Calculated properties

With r²SCAN, we obtain for Hf6Ni16Ge7 (space group Fm-3m) a V_zz at the Hf nucleus of 10.5 ×10²¹ V/m², an EFG asymmetry parameter η at the Hf site of 0.00, a size of the Hf NMR quadrupolar coupling C_Q of 858 MHz and a highest NQR transition frequency for Hf of 184 MHz.